Simulation summary

Formula & Symmetry & Case & Theory & Result \\
\hline
ScInS₃ & R3c, no. 161 & at the lattice parameters of ScBiS₃ & GGA-PBEsol & lowest optical phonon at the zone centre (negative if imaginary) 70.29 cm⁻¹; mean electronic relative permittivity 9.209; long-wavelength refractive index (mean over directions) 3.035 \\
NaPbAuS₂ & P2/c, no. 13 & - & r2SCAN+rVV10 & mean Bader charge (Na) 0.85 e; mean Bader charge (Pb) 1.08 e; mean Bader charge (Au) -0.13 e; mean Bader charge (S) -0.90 e \\